crystal & space group & theory & reflectance (450 nm) [%] & reflectance (550 nm) [%] & reflectance (633 nm) [%] & reflectance (650 nm) [%] \\
\hline
LaRuIrGe$_{2}$ & No. 119 & r2SCAN & 43 & 45 & 45 & 45 \\
Ti$_{3}$MoZn & No. 63 & r2SCAN & 57 & 60 & 62 & 62 \\
CrRu$_{3}$Si$_{2}$ & No. 123 & r2SCAN & 51 & 52 & 55 & 56 \\
LaCuAs2 & I4/mmm & r2SCAN & 43 & 41 & 43 & 43 \\